Computed values

| crystal | space group | case | method | remark | result | measured |
|---|---|---|---|---|---|---|
| B8 aluminum monophosphide | - | - | HSE06 | - | average DOS within approximately ±0.4 eV of the Fermi level 0.115 states/eV per atom | - |
| Mg12Zn3NbTe16 | I-42m | - | HSE06 | - | calculated E_gap 1.06 eV | - |
| ZrGeSi2O8 | Pm | - | r²SCAN | - | electron band mass 0.75 mₑ | - |
| SrNiCr2O8 | R-3 | - | r2SCAN+U | - | formation enthalpy -1.97 eV/atom | - |
| La2RuIn | Cmcm | - | r²SCAN | - | density of states at the Fermi level 0.96 per eV per atom | - |
| Sr2CuSi2O7 | P-421m | - | r²SCAN | - | B/G 2.20; longitudinal acoustic velocity 6.18 km s⁻¹; speed of sound (transverse waves) 3.28 km s⁻¹; average sound speed v_avg 3.67 km s⁻¹; θ_Debye 454 K; minimum lattice thermal conductivity 1.2 W/m·K | - |
| Ag2Cr2SiS6 | C2/m | - | r²SCAN | - | net spin moment 0.00 Bohr magnetons per atom | - |
| ZrRu3C | Pm-3m | (110) slab, top layer a half layer of Ru, then ZrRuC | r²SCAN | - | mean in-plane tensile surface stress 2.7 N/m | - |
| Ti5Ge3O | P63/mcm | - | r²SCAN | - | average linear coefficient of thermal expansion (CTE) at 1000 K 11.6 10⁻⁶/K | - |
| Pd7Sn | Fm-3m | - | r²SCAN | - | R at λ = 450 nm 55 %; R at λ = 550 nm 65 %; R at λ = 633 nm 67 %; R at λ = 650 nm 68 % | - |
| MgZn2TeO6 | C2/c | - | r²SCAN | - | pressure coefficient of the band gap dE_g/dP 41.1 meV/GPa; calculated band gap volume deformation potential -6.02 eV; calculated slope of the minimum direct gap vs. ln(V/V0) -5.43 eV; incompressibility K 147 GPa | - |
| La3YO6 | Ia-3 | - | r²SCAN | - | B/G 2.67; longitudinal acoustic velocity 5.68 km s⁻¹; speed of sound (transverse waves) 2.84 km s⁻¹; average sound speed v_avg 3.18 km s⁻¹; θ_Debye 365 K; minimum lattice thermal conductivity 0.94 W/m·K | - |
| La2Ni4Sb2CN | C2/m | uniaxial strain ∥ [010]: -1.5% | PET-OMAD-S (machine-learned potential) | - | strain-induced change in total energy 1.630 meV per atom; uniaxial stress (tension positive) -2.171 GPa | - |
| TiMnCoRh | F-43m | - | r²SCAN | - | n(Rh 4d) per atom summed over filled states 8.4; occupied Rh 4d band center relative to the Fermi level -3.39 eV | - |
| C(0001) (P63/mmc)/TiS3(001) (P21/m) interface | - | - | r2SCAN+rVV10 with HSE06 band edges | this method failed a lab check: a barrier's change between two metals on one substrate | Schottky barrier height for electrons 0.34 eV; Schottky barrier height for holes 0.75 eV | - |
| CaLaAuZn | F-43m | - | HSE06 | - | formation enthalpy -0.55 eV/atom | - |
| SrGeO3 (strontium metagermanate) | C2/c | hole transport | HSE06 with spin–orbit coupling | - | max. power factor/τ (T = 300 K) 11 ×10¹⁰ W/(m K² s); max. power factor/τ (T = 600 K) 14 ×10¹⁰ W/(m K² s); max. power factor/τ (T = 900 K) 15 ×10¹⁰ W/(m K² s) | - |
| BaSO4 | Pnma | - | r²SCAN | - | bulk modulus B 59 GPa | bulk modulus = 58.9 GPa (barite) |
| Hf2Ni2AlSb | I-42d | electron carriers | HSE06 with spin–orbit coupling | - | Seebeck coefficient α for a doping density of 1e+18/cm³ at 600 K -527 μV K⁻¹; Seebeck coefficient α for a doping density of 1e+19/cm³ at 600 K -406 μV K⁻¹; Seebeck coefficient α for a doping density of 1e+20/cm³ at 600 K -221 μV K⁻¹; Seebeck coefficient α for a doping density of 1e+21/cm³ at 600 K -73 μV K⁻¹ | - |
| KPbCuCl6 | C2 | - | r2SCAN+rVV10 | - | shortest Cu–Cl bond length 2.29 angstrom; shortest Pb–Cl bond length 2.62 angstrom; shortest K–Cl bond length 3.08 angstrom | - |
| Ta2AlC(0001) (P63/mmc)/NbN(10-11) (P-6m2) junction | - | - | r2SCAN+rVV10 | - | work of separation 4.59 J/m2; d_min (film–substrate) 2.38 angstrom; contact potential difference Φ(Ta2AlC) − Φ(NbN) 1.40 eV | - |
| Zn2NI | Pbca | (102) slab | r2SCAN+rVV10 | - | surface energy σ 0.62 J/m2 | - |
| beta-gallium oxide hydroxide | Pmn21 | - | r²SCAN | - | bulk modulus B 153 GPa | - |
| Ta5VFe4 | P4/mmm | - | r²SCAN | - | DOS at the Fermi level (SOC included) 0.71 per eV per atom; spin-orbit-corrected cohesive energy E_coh 6.12 eV/atom | - |
| La7Ru2Ga2 | Imm2 | - | r²SCAN | - | interband ε2 at 0.5 eV 68; interband ε2 at 0.75 eV 63; interband ε2 at 1 eV 44; interband ε2 at 1.25 eV 36; interband ε2 at 1.5 eV 30; interband ε2 at 2 eV 26 | - |
| La2SbO2 | I4/mmm | - | r²SCAN | - | volume per atom 23.1 Å³ per atom | - |
| Nb8Ru | Fmmm | - | r2SCAN+rVV10 | - | volume per atom 17.3 Å³ per atom | - |
| Sr4Ru3O10 | Cmce | neutral O vacancy, site 8f at 0 0.2 0.3, O-rich | r²SCAN | - | formation energy E_f 3.85 eV | - |
| Ca4GeAs | P4/mmm | - | r²SCAN | - | Ca 3d projected DOS at the Fermi level (states/eV per Ca atom) 0.53; Ge 4s projected DOS at the Fermi level (states/eV per Ge atom) 0.010; Ge 4p projected DOS at the Fermi level (states/eV per Ge atom) 0.072; As 4s projected DOS at the Fermi level (states/eV per As atom) 0.006; As 4p projected DOS at the Fermi level (states/eV per As atom) 0.029 | - |
| AgCrSnSe2S2 | Imm2 | - | r²SCAN | - | pressure shift rate of the highest-frequency vibrational mode 6.5 cm-1/GPa; Gruneisen parameter of the highest phonon mode 1.34; γ_min for phonon modes with ω ≥ 50 cm-1 -0.9; bulk modulus B 70 GPa | - |
| Ca2Bi2O5 | P21/c | holes | HSE06 with spin–orbit coupling | - | Seebeck coefficient α for a doping density of 1e+18/cm³ at 300 K 536 μV K⁻¹; Seebeck coefficient α for a doping density of 1e+19/cm³ at 300 K 342 μV K⁻¹; Seebeck coefficient α for a doping density of 1e+20/cm³ at 300 K 175 μV K⁻¹; Seebeck coefficient α for a doping density of 1e+21/cm³ at 300 K 48 μV K⁻¹ | - |
| NaTl2MnCl6 | I4/m | - | r2SCAN+U+rVV10 | - | electron effective mass mn* (density of states) 3.2 mₑ; NC (300 K) 1.4e+20 per cm³; separation between the lowest conduction band and the next one of the same spin 3.46 eV; exchange splitting between the conduction band minima of the two spin channels 2.46 eV; valence-band hole effective mass 2.7 mₑ; hole DOS mass mdh 2.2 mₑ | - |